First-principles data

ordered LiTa$_{0.25}$Nb$_{0.75}$O$_{3}$ (R3, rhombohedral) was studied in r2SCAN meta-GGA, where its percent change of axes for 1 percent of volume (a) equals 0.37 and its percent change of axes for 1 percent of volume (c) equals 0.26.
TiPdGe (P$\bar{6}$2m, hexagonal) was studied in r2SCAN meta-GGA, where its percent change of axes for 1 percent of volume (a) equals 0.30 and its percent change of axes for 1 percent of volume (c) equals 0.40.